Stillinger-Weber (force field) gives Cd₂Hg₂ZnS₅ (space group I-4m2) a unit-cell volume of 476.4 Å³, a number of formula units Z of 2 and a volume per atom of 23.82 Å³.
r²SCAN gives CsAgSe (space group Cmcm) a unit-cell volume (Z = 4) of 484.1 Å³.
r²SCAN gives HfTiZn₂ (space group Fm-3m) a unit-cell volume of 263.4 Å³ and a number of atoms in the cell of 16.
TPSS gives Sc₂AsSe (space group P4/mmm) a unit-cell volume (4 atoms) of 81.65 Å³.
PBEsol gives Na4BrCl3 (space group Pm-3m) a unit-cell volume of 183.5 Å³ and a number of formula units Z of 1.
PBE+U predicts that Cd2V3O8 (space group C2/m) has a unit-cell volume (26 atoms) of 321.9 Å³ and a volume per atom of 12.38 Å³.
r²SCAN predicts that InAl4Sb5 (space group Imm2) has a unit-cell volume of 611.5 Å³, a number of formula units Z of 2 and a volume per atom of 30.58 Å³.
r²SCAN gives Na₅Ge(PO₄)₃ (space group R32) a unit-cell volume (hexagonal axes) of 1473 Å³, a number of formula units Z of 6 and a volume per atom of 11.69 Å³.
PBE gives HfSi (space group C2/c) a unit-cell volume of 136.7 Å³, a number of atoms in the cell of 8 and a volume per atom of 17.09 Å³.
PBE predicts that YCo₄Ni (space group P-6m2) has a unit-cell volume of 82.38 Å³ and a number of formula units Z of 1.
rev-vdW-DF2 gives Sn₂Ge₂Se₂STe (space group Pm) a unit-cell volume of 221.2 Å³ and a number of formula units Z of 1.
r²SCAN gives K2Ni3Se4 (space group Fmmm) a unit-cell volume of 843.1 Å³ and a number of formula units Z of 4.
r²SCAN predicts that Na₅Bi₂H (space group Cm) has a unit-cell volume of 450.4 Å³, a number of atoms in the cell of 16 and a volume per atom of 28.15 Å³.
r²SCAN+rVV10 gives Pt₂Si (space group I4/mmm) a unit-cell volume of 91.80 Å³ and a number of atoms in the cell of 6.
r²SCAN predicts that B2 RuAl (space group Pm-3m) has a unit-cell volume of 26.60 Å³ and a number of formula units Z of 1.
PBEsol gives Rb2H2S (space group C2/c) a unit-cell volume (Z = 4) of 452.6 Å³.
r²SCAN predicts that Cd₃MgS₂Te₂ (space group R3m) has a unit-cell volume (hexagonal axes) of 709.2 Å³ and a number of formula units Z of 3.
MACE-MPA-0 (machine-learned potential) gives Zr₆MnAu (space group Fmmm) a unit-cell volume of 673.1 Å³ and a number of atoms in the cell of 32.
PBE gives ZnGeO₃ (space group Cm) a unit-cell volume (20 atoms) of 229.1 Å³.
r²SCAN+rVV10 predicts that NaLuTe₂ (space group R-3m) has a unit-cell volume (hexagonal axes) of 361.2 Å³, a number of formula units Z of 3 and a volume per atom of 30.10 Å³.
r²SCAN+rVV10 gives Bi₄TeS₅ (space group P2/m) a unit-cell volume (10 atoms) of 275.7 Å³.
r²SCAN gives RbGeAsI6 (space group R3) a unit-cell volume (hexagonal axes) of 1305 Å³ and a number of formula units Z of 3.
MACE-MPA-0 (machine-learned potential) predicts that SnGe₅Si₂ (space group Amm2) has a unit-cell volume of 381.4 Å³ and a number of formula units Z of 2.
r²SCAN gives LaSc₃Cu₈ (space group P3m1) a unit-cell volume (Z = 1) of 187.7 Å³.
r²SCAN gives NaMoS₂ (space group P-1) a unit-cell volume (16 atoms) of 276.8 Å³.
r²SCAN+rVV10 predicts that GaSi₂As (space group I-42d) has a unit-cell volume of 341.1 Å³, a number of atoms in the cell of 16 and a volume per atom of 21.32 Å³.
SevenNet-0 (machine-learned potential) predicts that Hg₅Se₂Te₃ (space group Cm) has a unit-cell volume of 690.5 Å³, a number of atoms in the cell of 20 and a volume per atom of 34.52 Å³.
SevenNet-0 (machine-learned potential) gives TaAu₃ (space group Pmmn) a unit-cell volume of 141.8 Å³ and a number of atoms in the cell of 8.
PBE+D3(BJ) gives ZrSSe (space group P-6m2) a unit-cell volume of 136.5 Å³ and a number of formula units Z of 2.
MACE-MPA-0 (machine-learned potential) gives Au₂Cu₃NiSn₂ (space group Amm2) a unit-cell volume of 257.7 Å³, a number of formula units Z of 2 and a volume per atom of 16.11 Å³.
r²SCAN gives KAg₂BaTe₄ (space group I4mm) a unit-cell volume of 506.2 Å³ and a number of formula units Z of 2.
r²SCAN+U gives Cs3Pu2Cl9 (space group R-3c) a unit-cell volume (hexagonal axes, Z = 6) of 2853 Å³.